| crystal | method | result |
|---|---|---|
| CF/Bi$_{2}$Te$_{2}$Se van der Waals heterostructure | HSE06 with r2SCAN's spin-orbit shift | computed bandgap of CF 4.91 eV |
| arsenene/Bi$_{2}$Te$_{2}$Se van der Waals heterostructure | HSE06 with r2SCAN's spin-orbit shift | computed bandgap of arsenene 2.12 eV |